DFT results

| Crystal | Symmetry | Functional | Result | expt. |
|---|---|---|---|---|
| AsPS2Sc4 | P2/m, no. 10 | r2SCAN | ΔE_hull 9 meV/atom; cohesive energy (E_coh) 5.45 eV/atom; N(E_F) 0.38 per eV per atom; unenhanced Sommerfeld coefficient γ 7.20 mJ/(mol K²); D_calc 3.88 g/cm^3 | - |
| Ga3La4Ni | Pmm2, no. 25 | r2SCAN | ΔE_hull 40 meV/atom; cohesive energy (E_coh) 4.17 eV/atom; N(E_F) 0.87 per eV per atom; unenhanced Sommerfeld coefficient γ 16.40 mJ/(mol K²); D_calc 6.46 g/cm^3 | - |
| CaPdAgIn | F-43m | r2SCAN | ΔE_hull 89 meV/atom; cohesive energy (E_coh) 3.35 eV/atom; N(E_F) 0.40 per eV per atom; unenhanced Sommerfeld coefficient γ 3.76 mJ/(mol K²); D_calc 7.59 g/cm^3 | - |
| Y5Bi4Sb | Immm | r2SCAN+rVV10 | ΔE_hull 1 meV/atom; cohesive energy (E_coh) 4.66 eV/atom; N(E_F) 0.11 per eV per atom; unenhanced Sommerfeld coefficient γ 2.7 mJ/(mol K²); D_calc 7.56 g/cm^3; E_form (SOC) -1.179 eV/atom | - |
| La4PdRh3 | Pmm2, no. 25 | r2SCAN | ΔE_hull 23 meV/atom; cohesive energy (E_coh) 5.32 eV/atom; N(E_F) 0.40 per eV per atom; unenhanced Sommerfeld coefficient γ 7.52 mJ/(mol K²); D_calc 8.38 g/cm^3 | - |
| MAX-phase InNZr2 | - | r2SCAN | ΔE_hull 0.0 meV/atom; cohesive energy (E_coh) 5.87 eV/atom; N(E_F) 0.40 per eV per atom; unenhanced Sommerfeld coefficient γ 3.80 mJ/(mol K²); D_calc 7.40 g/cm^3 | density = 7.53 g/cm³ (hexagonal, X-ray density) |
| Au7Mg | I4/mmm, no. 139 | r2SCAN | ΔE_hull 0.0 meV/atom; cohesive energy (E_coh) 3.42 eV/atom; N(E_F) 0.26 per eV per atom; unenhanced Sommerfeld coefficient γ 4.88 mJ/(mol K²); D_calc 16.75 g/cm^3; E_form (SOC) -0.214 eV/atom | - |
| BaAuBi2 | Cmcm | r2SCAN+rVV10 | ΔE_hull 58 meV/atom; cohesive energy (E_coh) 3.41 eV/atom; N(E_F) 0.38 per eV per atom; unenhanced Sommerfeld coefficient γ 3.60 mJ/(mol K²); D_calc 9.67 g/cm^3; E_form (SOC) -0.615 eV/atom | - |
| Cu3Hf2Rh | P4mm, no. 99 | r2SCAN | ΔE_hull 62 meV/atom; cohesive energy (E_coh) 5.34 eV/atom; N(E_F) 0.41 per eV per atom; unenhanced Sommerfeld coefficient γ 5.76 mJ/(mol K²); D_calc 11.84 g/cm^3; E_form (SOC) -0.372 eV/atom | - |
| NaNiS3U | Cmcm, no. 63 | r2SCAN | ΔE_hull 10 meV/atom; cohesive energy (E_coh) 4.74 eV/atom; N(E_F) 0.29 per eV per atom; unenhanced Sommerfeld coefficient γ 4.08 mJ/(mol K²); D_calc 5.53 g/cm^3; E_form (SOC) -1.403 eV/atom | - |
| Pd2Sn | Pnma, no. 62 | r2SCAN | ΔE_hull 0.0 meV/atom; cohesive energy (E_coh) 4.35 eV/atom; N(E_F) 0.36 per eV per atom; unenhanced Sommerfeld coefficient γ 2.55 mJ/(mol K²); D_calc 10.91 g/cm^3; E_form (SOC) -0.521 eV/atom | density = 11.08 g/cm³ (paolovite, calculated from cell, X-ray) |
| Mo2Ti6Zr | P-3m1, no. 164 | r2SCAN | ΔE_hull 80 meV/atom; cohesive energy (E_coh) 4.98 eV/atom; N(E_F) 1.11 per eV per atom; unenhanced Sommerfeld coefficient γ 23.58 mJ/(mol K²); D_calc 6.06 g/cm^3 | - |
| Ga4MgSc2Y | R-3m, no. 166 | r2SCAN | ΔE_hull 138 meV/atom; cohesive energy (E_coh) 3.66 eV/atom; N(E_F) 0.50 per eV per atom; unenhanced Sommerfeld coefficient γ 9.44 mJ/(mol K²); D_calc 5.07 g/cm^3 | - |
| FeGa3Sr | Pm-3m, no. 221 | r2SCAN | ΔE_hull 154 meV/atom; cohesive energy (E_coh) 3.28 eV/atom; N(E_F) 0.45 per eV per atom; unenhanced Sommerfeld coefficient γ 5.35 mJ/(mol K²); D_calc 5.81 g/cm^3 | - |
| Pt4V | I4/m, no. 87 | r2SCAN | ΔE_hull 51 meV/atom; cohesive energy (E_coh) 5.87 eV/atom; N(E_F) 1.11 per eV per atom; unenhanced Sommerfeld coefficient γ 13.05 mJ/(mol K²); D_calc 18.61 g/cm^3; E_coh with spin-orbit coupling 5.44 eV/atom | - |
| PdPtCuIn | F-43m | r2SCAN | ΔE_hull 36 meV/atom; cohesive energy (E_coh) 4.43 eV/atom; N(E_F) 0.38 per eV per atom; unenhanced Sommerfeld coefficient γ 3.64 mJ/(mol K²); D_calc 12.95 g/cm^3; E_form (SOC) -0.396 eV/atom | - |
| Zr2O | P42/mnm | r2SCAN | ΔE_hull 58 meV/atom; cohesive energy (E_coh) 6.67 eV/atom; N(E_F) 0.45 per eV per atom; unenhanced Sommerfeld coefficient γ 3.15 mJ/(mol K²); D_calc 6.85 g/cm^3 | - |
| La3Pt4Sn4 | Immm, no. 71 | r2SCAN | ΔE_hull 53 meV/atom; cohesive energy (E_coh) 5.35 eV/atom; N(E_F) 0.59 per eV per atom; unenhanced Sommerfeld coefficient γ 15.3 mJ/(mol K²); D_calc 10.88 g/cm^3; E_form (SOC) -1.013 eV/atom | - |
| K4PaS8Sc3 | R-3m, no. 166 | r2SCAN | ΔE_hull 31 meV/atom; cohesive energy (E_coh) 4.79 eV/atom; N(E_F) 0.58 per eV per atom; unenhanced Sommerfeld coefficient γ 21.8 mJ/(mol K²); D_calc 3.37 g/cm^3; E_form (SOC) -1.945 eV/atom | - |
| AgCl8IrLi2 | P-1, no. 2 | r2SCAN | ΔE_hull 24 meV/atom; cohesive energy (E_coh) 3.03 eV/atom; N(E_F) 0.49 per eV per atom; unenhanced Sommerfeld coefficient γ 14.0 mJ/(mol K²); D_calc 3.61 g/cm^3; E_form (SOC) -1.077 eV/atom | - |
| AlCoPdTi | F-43m, no. 216 | r2SCAN | ΔE_hull 32 meV/atom; cohesive energy (E_coh) 4.93 eV/atom; N(E_F) 0.39 per eV per atom; unenhanced Sommerfeld coefficient γ 3.72 mJ/(mol K²); D_calc 7.18 g/cm^3 | - |
| Ba2O6RuSr | I4/m, no. 87 | r2SCAN | ΔE_hull 2 meV/atom; cohesive energy (E_coh) 5.27 eV/atom; N(E_F) 0.53 per eV per atom; unenhanced Sommerfeld coefficient γ 12.4 mJ/(mol K²); D_calc 5.99 g/cm^3 | - |
| Ag5Pd6V | Cmmm, no. 65 | r2SCAN | ΔE_hull 46 meV/atom; cohesive energy (E_coh) 3.74 eV/atom; N(E_F) 0.44 per eV per atom; unenhanced Sommerfeld coefficient γ 12.4 mJ/(mol K²); D_calc 10.78 g/cm^3 | - |
| AgPd6Zn5 | Immm, no. 71 | r2SCAN | ΔE_hull 6 meV/atom; cohesive energy (E_coh) 3.42 eV/atom; N(E_F) 0.21 per eV per atom; unenhanced Sommerfeld coefficient γ 5.9 mJ/(mol K²); D_calc 10.4 g/cm^3 | - |
| IrLaZn | Pnma, no. 62 | r2SCAN | ΔE_hull 0.0 meV/atom; cohesive energy (E_coh) 4.86 eV/atom; N(E_F) 0.50 per eV per atom; unenhanced Sommerfeld coefficient γ 3.51 mJ/(mol K²); D_calc 10.59 g/cm^3; E_form (SOC) -0.657 eV/atom | - |
| Ca2CuLaSr | P4/mmm, no. 123 | r2SCAN | ΔE_hull 92 meV/atom; cohesive energy (E_coh) 2.73 eV/atom; N(E_F) 1.15 per eV per atom; unenhanced Sommerfeld coefficient γ 13.50 mJ/(mol K²); D_calc 3.18 g/cm^3 | - |
| Hf3Rh2Pd2 | C2/m | r2SCAN | ΔE_hull 93 meV/atom; cohesive energy (E_coh) 6.25 eV/atom; N(E_F) 0.49 per eV per atom; unenhanced Sommerfeld coefficient γ 7.98 mJ/(mol K²); D_calc 13.21 g/cm^3; E_form (SOC) -0.805 eV/atom | - |
| Cu6Pd5Pt | C2/m, no. 12 | r2SCAN | ΔE_hull 33 meV/atom; cohesive energy (E_coh) 4.23 eV/atom; N(E_F) 0.43 per eV per atom; unenhanced Sommerfeld coefficient γ 12.1 mJ/(mol K²); D_calc 11.44 g/cm^3; E_form (SOC) -0.099 eV/atom | - |
| Ca3RuC4 | C2/m | r2SCAN | ΔE_hull 65 meV/atom; cohesive energy (E_coh) 5.54 eV/atom; N(E_F) 0.05 per eV per atom; unenhanced Sommerfeld coefficient γ 0.88 mJ/(mol K²); D_calc 3.52 g/cm^3 | - |
| Co2RuSc4Sn | R-3m, no. 166 | r2SCAN | ΔE_hull 31 meV/atom; cohesive energy (E_coh) 4.88 eV/atom; N(E_F) 0.26 per eV per atom; unenhanced Sommerfeld coefficient γ 4.80 mJ/(mol K²); D_calc 6.03 g/cm^3; E_form (SOC) -0.489 eV/atom | - |
| CSe5Ti4 | C2/m, no. 12 | r2SCAN | ΔE_hull 74 meV/atom; cohesive energy (E_coh) 5.10 eV/atom; N(E_F) 0.47 per eV per atom; unenhanced Sommerfeld coefficient γ 11.2 mJ/(mol K²); D_calc 5.38 g/cm^3 | - |
| CuMg5Ni2O8 | P4/mmm, no. 123 | r2SCAN+U | ΔE_hull 27 meV/atom; N(E_F) 0.11 per eV per atom; unenhanced Sommerfeld coefficient γ 4.2 mJ/(mol K²); D_calc 4.84 g/cm^3 | - |